First-principles data

* RaCl2 (Fm-3m): r2SCAN+rVV10 unit cell volume (Z = 4) 417.8 Å³, volume per atom 34.82 Å³
* ordered Hf₀.₅Ti₀.₅O₂ (P4̄m2, no. 115): DFT (PBEsol) cell volume 61.46 Å³, number of atoms in the cell 6
* Y₆AlTe₂ (P6̄2m, no. 189): r2SCAN+rVV10 cell volume V 249.8 Å³, number of formula units Z 1
* Cd₃HgS₂Se₂ (R3m, no. 160): DFT-LDA cell volume V (hexagonal axes) 620.6 Å³, number of formula units Z 3, volume per atom 25.86 Å³
* MgSn₃Zn₂O₆ (Cmm2, no. 35): r2SCAN+D3(BJ) cell volume (Z = 2) 415.4 Å³, volume per atom 17.31 Å³
* Sr₂Ir₂In₃ (C2/m, no. 12): r2SCAN meta-GGA unit cell volume (Z = 2) 339.8 Å³
* TaFeB₄ (P6/mmm, no. 191): r2SCAN meta-GGA cell volume V (Z = 1) 48.21 Å³
* CrGa₁₂ (Im3̄, no. 204): HSE12s unit cell volume 427.6 Å³, number of atoms in the cell 26
* Mg2Cd2HgSe5 (Imm2): r2SCAN+rVV10 unit cell volume (20 atoms) 550.2 Å³, volume per atom 27.51 Å³
* ZrTi5Pt4Ni2 (Pm): r2SCAN meta-GGA unit-cell volume 189.5 Å³, number of formula units Z 1
* YBiMn₂O₆ (Pmc2₁, no. 26): r2SCAN meta-GGA cell volume V (Z = 2) 234.0 Å³
* CdHgSe₂ (R3m, no. 160): DFT (PBE) unit cell volume (hexagonal axes) 362.3 Å³, number of formula units Z 3